Computed values

Mg5In4Sn (P4/mmm), 119Sn Mössbauer spectrum | DFT (r2SCAN) | isomer shift against CaSnO3 or SnO2 (Sn) 2.43 mm/s | quadrupole splitting (Sn) 0.82 mm/s | field gradient Vzz (Sn) -9.86 ×10²¹ V/m² | field gradient's asymmetry (Sn) 0.00
strontium lanthanum gallate (I4mm, tetragonal), La-site Zr | r²SCAN with HSE06 band edges (remark: further charges may be stable) | transition level above valence band (+1/0) 4.23 eV | transition level below conduction band (+1/0) 0.56 eV
TiCoNiZn (F222, orthorhombic) | DFT (r2SCAN) (remark: doubtful: the average over energy may be far from the value at the Fermi level itself, and can even change the other way) | density of states within about 0.4 eV of the Fermi level 0.527 states/eV per atom
FeHfNS2 (I4/mmm, tetragonal) | r²SCAN+rVV10 | volume 15.6 Å³ per atom
BeRuSi (I4mm) | SevenNet-l3i5+D3(BJ) (machine-learned potential) | shear modulus (Hill average) 80.52 GPa | Young's modulus (Hill average) 218.0 GPa | elastic constant C11 327.2 GPa | elastic constant C12 196.8 GPa | elastic constant C13 188.5 GPa | elastic constant C33 453.2 GPa
CsO2I (C2/c, monoclinic) | DFT (r2SCAN) | longitudinal speed of sound in a polycrystal 2.515 km/s | transverse speed of sound in a polycrystal 1.419 km/s | elastic Debye temperature 161.8 K
Y3VO5(OH)3 (P2_1/m, monoclinic) | r²SCAN+U | hole mass (at 2° from a) 8.6 m_e | hole mass (along b) 18 m_e
barium orthotellurate (P2_1/c, monoclinic) | DFT (r2SCAN) | energy above hull 16 meV/atom | cohesive energy 5.02 eV/atom | density 6.17 g/cm³ | formation energy with spin-orbit coupling -2.474 eV/atom
Sr2GaNbO6 (I4/m, tetragonal), antisite Ga on the Sr sublattice, growth conditions giving the lowest defect formation energy | r²SCAN with HSE06 band edges | formation energy with Fermi level at valence band top (charge 0) 2.58 eV | formation energy with Fermi level at valence band top (charge -1) 5.36 eV
Ho2Zn(SO4)2(TeO3)2 (P-1, triclinic) | DFT (r2SCAN) | mean on site force constant (Ho) 212 N/m | mean on site force constant (Zn) 152 N/m | mean on site force constant (Te) 493 N/m | mean on site force constant (S) 1237 N/m | mean on site force constant (O) 305 N/m
CaMnAsH (P4/nmm, tetragonal), P = 5 GPa | hybrid DFT (HSE06) | density of states within about 0.2 eV of the Fermi level 0.199 states/eV per atom | spin polarisation near the Fermi level -26.45 % | largest spin moment on one atom 2.742 μB
Ni8Pt2Sn (C2/m, monoclinic), 119Sn Mössbauer spectrum | DFT (r2SCAN) | isomer shift against CaSnO3 or SnO2 (Sn) 1.32 mm/s | quadrupole splitting (Sn) 0.12 mm/s | field gradient Vzz (Sn) -1.34 ×10²¹ V/m² | field gradient's asymmetry (Sn) 0.90
monoclinic HfO2 (P21/c), -0.75% biaxial strain in the (001) plane | DFT-PBEsol | lowest optical phonon at the zone centre (negative if imaginary) 109.6 cm⁻¹ | mean electronic relative permittivity 4.891 | long-wavelength refractive index (mean over directions) 2.212 [experimental value: HfO2 (monoclinic, P21/c): refractive index 1.88 (film, at 630 nm, sputtered 120 min, 410 nm thick, spectrophotometry); unstrained HfO2 (phase not stated): electronic permittivity 4 (from refractive index squared)]
Cr4SiSe8 (F-43m), at 600 K | DFT (r2SCAN) | frequency below which heat is carried in 100 nm grains (50%) 49 cm-1 | frequency below which heat is carried in 100 nm grains (90%) 93 cm-1
ordered Mg0.5Zn0.5O (R3m, rhombohedral) | DFT-PBEsol | volume 11.8 Å³ per atom
CrFe5Co6 (Immm, orthorhombic) | DFT (r2SCAN) | site moments (Cr) 2.36 μB